Computed values

[r²SCAN+rVV10] glassy (Hf0.95Zr0.05)O2 (remark: a learned potential made the glass): dens. = 9.33 g/cm³
[HSE06] ordered zincblende In0.5Ga0.5As, migration of the Zr interstitial, +2 charge state: migration energy within the (0 0 1) plane = 1.15 eV
[r²SCAN+rVV10] AlAsSe4 (C2/c): stiffness coefficient c46 = -0.7 GPa
[r²SCAN] Sc3Hf5P8 (R-3m): Drude plasma frequency = 5.17 eV, root mean square (RMS) electron velocity on the Fermi surface = 7.22 ×10⁵ m/s, product of electrical resistivity ρ and carrier mean free path λ = 14.1 ×10⁻¹⁶ Ω m², minimum unscreened plasma frequency = 5.03 eV, ħω_p (max) = 5.24 eV, ρλ product along the best axis = 13.7 ×10⁻¹⁶ Ω m²
[r²SCAN] La3PdIn5 (P-62m): number of electrons in occupied 5s states per In atom = 1.1, occupied In 5s band center relative to the Fermi level = -5.76 eV, number of electrons in occupied 5p states per In atom = 2.1, occupied In 5p band center relative to the Fermi level = -2.25 eV
[HSE06 + SOC] CaSi7N10 (Pc), conduction electrons: maximum power factor per unit relaxation time (PF/τ) at room temperature = 3.0 ×10¹⁰ W/(m K² s), maximum power factor per unit relaxation time (PF/τ) at 600 K = 7.8 ×10¹⁰ W/(m K² s), maximum power factor per unit relaxation time (PF/τ) at 900 K = 12 ×10¹⁰ W/(m K² s)
[r²SCAN] SrTixRu1−xO3 (x = 0.5) (Pm-3m), random substitutional alloy: ΔH_mix = -24.1 meV/atom, regular-solution interaction parameter = -0.483 eV per shared site, total spin moment per atom = 0.20 μB/atom, mass per unit volume = 5.82 g/cm³, V/V_Vegard − 1 = -0.6 %
[HSE06] Sr2SnO2S2 (C2/m), (0 1 0) surface plane, 5.7 Å film: CBM depth below vacuum = 1.90 eV